Simulation summary

When CdCN2 (R-3m) (-1.6% biaxial strain in the (0001) plane) is calculated with vdW-DF-cx, the calculated band-gap energy is 2.15 eV.
When monoclinic FeC6O4Cl2·3H2O (C2/c) is calculated with HSE06, the calculated band-gap energy is 1.17 eV.